Tl2TaCl6 (P-3m1, trigonal) by r²SCAN => unit cell volume (Z = 1) 244.3 Å³